DFT results

r2SCAN+rVV10 run on trigonal Al₂CS [P3̄m1] finished: magnetic moment = 0.00 μB/formula unit